Simulation summary

monoclinic Pt₃CTe (Pm) | r²SCAN+rVV10 | unit-cell volume 1072 Å³ | number of formula units Z 12
tetragonal Fe₃Al₄ (I4/mmm) | PBEsol | unit-cell volume 173.5 Å³ | number of formula units Z 2